Simulation summary

lead diselenide (PbSe$_2$) (I4/mcm, tetragonal) was studied in r2SCAN+rVV10, where its Pb 6s projected DOS at the Fermi level (states/eV per Pb atom) equals 0.003, its Pb 6p projected DOS at the Fermi level (states/eV per Pb atom) equals 0.006 and its Se 4p projected DOS at the Fermi level (states/eV per Se atom) equals 0.013. NbRu$_3$P$_2$ (Pmc2$_1$, orthorhombic) was studied in r²SCAN, where its Nb 4d projected DOS at the Fermi level (states/eV per Nb atom) equals 1.18, its Ru 4d projected DOS at the Fermi level (states/eV per Ru atom) equals 0.66 and its P 3p projected DOS at the Fermi level (states/eV per P atom) equals 0.12. Within r²SCAN, Zr$_3$RhPt$_2$Al$_3$ (P-62m, hexagonal) is found to have a Zr 4d projected DOS at the Fermi level (states/eV per Zr atom) of 0.75, a Rh 4d projected DOS at the Fermi level (states/eV per Rh atom) of 0.24, a Pt 5d projected DOS at the Fermi level (states/eV per Pt atom) of 0.19 and an Al 3p projected DOS at the Fermi level (states/eV per Al atom) of 0.32. Within r²SCAN, Y$_3$Ag$_3$SbS$_8$ (R-3m, rhombohedral) is found to have an Ag 4d projected DOS at the Fermi level (states/eV per Ag atom) of 0.031, an Y 4d projected DOS at the Fermi level (states/eV per Y atom) of 0.13, a Sb 5s projected DOS at the Fermi level (states/eV per Sb atom) of 0.54, a Sb 5p projected DOS at the Fermi level (states/eV per Sb atom) of 0.019 and a S 3p projected DOS at the Fermi level (states/eV per S atom) of 0.17. Within r²SCAN, La$_4$Co$_3$RuSi$_4$ (P-4m2, tetragonal) is found to have a La 5d projected DOS at the Fermi level (states/eV per La atom) of 0.50, a La 4f projected DOS at the Fermi level (states/eV per La atom) of 0.045, a Co 3d projected DOS at the Fermi level (states/eV per Co atom) of 0.28, a Ru 4d projected DOS at the Fermi level (states/eV per Ru atom) of 0.23 and a Si 3p projected DOS at the Fermi level (states/eV per Si atom) of 0.18. Mg$_6$RuTe$_2$ (P-62m, hexagonal) was studied in r²SCAN, where its Ru 4d projected DOS at the Fermi level (states/eV per Ru atom) equals 0.30, its Te 5s projected DOS at the Fermi level (states/eV per Te atom) equals 0.008 and its Te 5p projected DOS at the Fermi level (states/eV per Te atom) equals 0.14. Within r²SCAN, HfAu4 (Pnma) is found to have a Hf 5d projected DOS at the Fermi level (states/eV per Hf atom) of 0.67 and an Au 5d projected DOS at the Fermi level (states/eV per Au atom) of 0.067. Within r²SCAN, Hf10Si7 (P-31m) is found to have a Hf 5d projected DOS at the Fermi level (states/eV per Hf atom) of 0.58 and a Si 3p projected DOS at the Fermi level (states/eV per Si atom) of 0.090.